r²SCAN gives Ba2Au7Al (space group P-4m2) a cell volume per atom of 24 Å³/atom. r²SCAN gives rhombohedral Y2Os3Cu (space group #166) a cell volume per atom of 17 Å³/atom. r2SCAN+rVV10 predicts that triclinic C12H4I4Se2S4 (space group #2) (at 8 GPa) has a cell volume per atom of 14 Å³/atom. GAM predicts that tetragonal NbPt2Ni (space group #139) has a cell volume per atom of 15 Å³/atom. r²SCAN gives tetragonal AgCu2Se2 (space group #113) a cell volume per atom of 19 Å³/atom. MACE-MPA-0 (machine-learned potential) predicts that tetragonal LaNiRuGe2 (space group #119) has a cell volume per atom of 18 Å³/atom. HSE predicts that tetragonal Sr4CaCd (space group #123) has a cell volume per atom of 47 Å³/atom. HSE gives hexagonal MoMnNi6 (space group #187) (remark: doubtful: the cell isn't fully relaxed) a cell volume per atom of 12 Å³/atom.